Crystal & Symmetry & Theory & Remark & Result \\
\hline
Co$_2$Fe & #12 & r²SCAN & - & elastic constant (C46) 3.5 GPa \\
TiPdNiSn & F-43m & LDA & without LO-TO splitting & top optical phonon 198 cm⁻¹ \\